Within DFT (r2SCAN), V4Co5Sb5 [I-4] is found to have a S_vib at 50 K of 25 J/(mol K), a S_vib at 100 K of 104 J/(mol K), a S_vib at 200 K of 266 J/(mol K), a S_vib at 298 K of 388 J/(mol K), a S_vib at 600 K of 619 J/(mol K) and a S_vib at 1000 K of 795 J/(mol K).
Within DFT (r2SCAN), CrMnRhGe [F-43m] is found to have an E above hull of 50 meV/atom, a cohesive energy of the solid of 4.36 eV per atom, a DOS at the Fermi level of 0.42 per eV per atom, a bare linear specific-heat coefficient γb of 4.00 mJ/(mol K²) and a crystal density of 8.56 g/cc.
zinc-blende beryllium selenide (BeSe) [F-43m] was studied in DFT (r2SCAN), where its directionally averaged linear coefficient of thermal expansion (CTE) at 300 K equals 7.025 10⁻⁶/K, its thermodynamic Grüneisen parameter γth at 300 K equals 0.887, its isobaric heat capacity at 300 K equals 39.86 J/(mol K) and its absolute entropy at 298.15 K equals 42.68 J/(mol K).
LaMg2Ru [Cmcm] was studied in DFT (r2SCAN), where its E above hull equals 29 meV/atom, its cohesive energy of the solid equals 3.60 eV per atom, its DOS at the Fermi level equals 0.77 per eV per atom, its bare linear specific-heat coefficient γb equals 7.24 mJ/(mol K²) and its crystal density equals 5.14 g/cc.
SrMg2Ir2 [I4/mmm] was studied in DFT (r2SCAN), where its E above hull equals 75 meV/atom, its cohesive energy of the solid equals 4.18 eV per atom, its DOS at the Fermi level equals 0.17 per eV per atom, its bare linear specific-heat coefficient γb equals 2.05 mJ/(mol K²), its crystal density equals 8.18 g/cc and its SOC-corrected formation energy equals -0.267 eV per atom.
Ta2NbCo9 [R-3m] was studied in PBEsol+DMFT, where its electronic specific heat coefficient equals 32.53 mJ/(mol K²).
Within r²SCAN+rVV10, La4B2CI5 [C2/m] is found to have an E above hull of 3 meV/atom, a cohesive energy of the solid of 5.05 eV per atom, a DOS at the Fermi level of 0.11 per eV per atom, a bare linear specific-heat coefficient γb of 3.1 mJ/(mol K²), a crystal density of 5.27 g/cc and a SOC-corrected formation energy of -1.329 eV per atom.
AgScCr2O7 [C2] was studied in r²SCAN+U, where its E above hull equals 79 meV/atom, its DOS at the Fermi level equals 0.04 per eV per atom, its bare linear specific-heat coefficient γb equals 1.1 mJ/(mol K²) and its crystal density equals 4.14 g/cc.
Mg3Pt3Al [Cmmm] was studied in DFT (r2SCAN), where its E above hull equals 81 meV/atom, its cohesive energy of the solid equals 4.53 eV per atom, its DOS at the Fermi level equals 0.32 per eV per atom, its bare linear specific-heat coefficient γb equals 5.25 mJ/(mol K²), its crystal density equals 9.55 g/cc and its SOC-corrected formation energy equals -0.815 eV per atom.
TiMnGe [Pnma] was studied in DFT (r2SCAN), where its E above hull equals 30 meV/atom, its cohesive energy of the solid equals 4.48 eV per atom, its DOS at the Fermi level equals 0.22 per eV per atom, its bare linear specific-heat coefficient γb equals 1.56 mJ/(mol K²) and its crystal density equals 6.42 g/cc.
CaLa2Y4 [R-3m] was studied in DFT (r2SCAN), where its E above hull equals 43 meV/atom, its cohesive energy of the solid equals 3.73 eV per atom, its DOS at the Fermi level equals 0.85 per eV per atom, its bare linear specific-heat coefficient γb equals 13.93 mJ/(mol K²) and its crystal density equals 4.44 g/cc.
Within PBEsol+DMFT, Cr2B3 [Cmcm] (+2.4% shear strain between [100] and [001]) is found to have an electronic specific heat coefficient of 11.035 mJ/(mol K²).